Computed values

Within HSEsol, YNi2Al in P63/mmc is found to have a mean atomic volume of 16.0 Å³ per atom.
zinc nickel fluoride (ZnNiF4) in C2/c, monoclinic was studied in r²SCAN+U, where its mean atomic volume equals 11.0 Å³ per atom.
Within mBEEF, ScRhAu2 in P4/mmm is found to have a mean atomic volume of 16.2 Å³ per atom.
Within DFT-PBEsol, LaRu4Sb12 in Im-3 is found to have a mean atomic volume of 23.4 Å³ per atom.
intermetallic La15Y4In in P4/mmm, tetragonal was studied in DFT-r2SCAN, where its mean atomic volume equals 36.2 Å³ per atom.
Within DFT-r2SCAN, intermetallic CaZn2Al5 in Immm, orthorhombic is found to have a mean atomic volume of 18.3 Å³ per atom.
intermetallic SrMgPd2Zn2 in P-3m1, trigonal was studied in DFT-r2SCAN, where its mean atomic volume equals 20.2 Å³ per atom.
Within DFT-r2SCAN, calcium molybdenum oxide (Ca3Mo2O7) in Cmc21, orthorhombic is found to have a mean atomic volume of 12.6 Å³ per atom.
BaAt2 in P-62m, hexagonal was studied in r²SCAN+rVV10, where its mean atomic volume equals 44.8 Å³ per atom.
Within r²SCAN+U, iron rhenium fluoride (FeReF6) in C2/m, monoclinic is found to have a mean atomic volume of 14.3 Å³ per atom.
Within r²SCAN+rVV10, Sn4Se3S5 in R3m is found to have a mean atomic volume of 24.5 Å³ per atom.
Within MS0, barium strontium tin sulfide (Ba3SrSn2S8) in C2, monoclinic is found to have a mean atomic volume of 30.2 Å³ per atom.
Sr2GdWO6 in C2/m was studied in r²SCAN+U, where its mean atomic volume equals 14.3 Å³ per atom.
BaSb2F12 in P-1, triclinic was studied in r²SCAN+rVV10, where its mean atomic volume equals 13.9 Å³ per atom.
barium gold indium sulfide (BaAu2InS4) in I222, orthorhombic was studied in DFT-r2SCAN, where its mean atomic volume equals 24.8 Å³ per atom.
Ga3Al2As4Sb in Cm, monoclinic was studied in DFT-HSE06, where its mean atomic volume equals 24.1 Å³ per atom.